Simulation summary

When Ba11Te9F4 [R-3m] is calculated with r2SCAN+rVV10, the unit cell volume (hexagonal axes) is 2683 Å³ and the number of atoms in the cell is 72. When BiInRb<sub>2</sub>Cl<sub>6</sub> [R3] is calculated with PET-MAD-S 1.6 (machine-learned potential), the unit-cell volume (hexagonal axes, 30 atoms) is 1051 Å³ and the volume per atom is 35.02 Å³. We ran optB86b-vdW on Ga<sub>2</sub>ZnTi [P4/mmm] and found that its unit cell volume (Z = 1) is 59.72 Å³. When Cd<sub>3</sub>Se<sub>2</sub>Te [C222] is calculated with PET-OMAD-S+D3(BJ) (machine-learned potential), the unit cell volume is 697.4 Å³ and the number of formula units Z is 4. When WZn2Ag [P4/mmm] is calculated with hybrid DFT (HSE06), the conventional cell volume is 61.20 Å³ and the number of formula units Z is 1. When CuBiLiO<sub>4</sub> [Imma] is calculated with DFT (r2SCAN), the conventional cell volume is 344.4 Å³ and the number of formula units Z is 4. When NaLaTi2O6 [P4/mmm] is calculated with DFT-PBEsol, the unit cell volume is 116.2 Å³ and the number of formula units Z is 1. When Al<sub>4</sub>GaAg [Cmcm] is calculated with optB86b-vdW, the volume of the unit cell is 401.5 Å³ and the number of formula units Z is 4. When Ba2AgAuSb2 [Pc] is calculated with SevenNet-0 (machine-learned potential), the volume of the unit cell is 392.7 Å³ and the number of atoms in the cell is 12. We ran SevenNet-l3i5 (machine-learned potential) on AlCoRh<sub>2</sub> [Fm-3m] and found that its unit cell volume (Z = 4) is 214.7 Å³. We ran DFT (r2SCAN) on W2C [Pbcn] and found that its unit-cell volume is 149.3 Å³ and its number of formula units Z is 4. When zircon-type hafnium silicate is calculated with DFT (LDA), the cell volume V is 247.7 Å³ and the number of formula units Z is 4. We ran MACE-MPA-0 (machine-learned potential) on RhPt2Zn3 [P4/mmm] and found that its volume of the unit cell is 85.58 Å³ and its number of formula units Z is 1. When BiSbS2Cl2 [Pmc21] is calculated with DFT (r2SCAN), the cell volume V is 324.0 Å³, the number of atoms in the cell is 12 and the volume per atom is 27.00 Å³. When Mg<sub>5</sub>SrP<sub>4</sub> [P-3m1] is calculated with PET-OMAD-S (machine-learned potential), the volume of the unit cell is 209.4 Å³ and the number of formula units Z is 1. We ran DFT (r2SCAN) on SnAlCsF<sub>6</sub> [Cm] and found that its unit cell volume (Z = 2) is 317.0 Å³.